DFT results

Formula & Space group & Method & Remark & TCW [K] \\
\hline
tetragonal PdTaF₆ & I4/mmm, no. 139 & DFT-r2SCAN & - & -7.0 \\
trigonal CsCrW₂O₈ & P3̄m1, no. 164 & r²SCAN+U & - & -11 \\
tetragonal V₂RhPd₂ & I4/mmm, no. 139 & DFT-r2SCAN & The state that began with all its spins parallel has lost its moments, and lies 23 meV per spin above this order in r2SCAN, which is far less than parallel spins do in the model. So its spins don't follow the model, and none of these values can be relied on & -436 \\
orthorhombic FeN (iron mononitride) & Pmmn, no. 59 & DFT-r2SCAN & With all its spins parallel, the crystal lies 230 meV per spin above this order in r2SCAN, which is far less than in the model. So its spins don't follow the model, and none of these values can be relied on & -3350 \\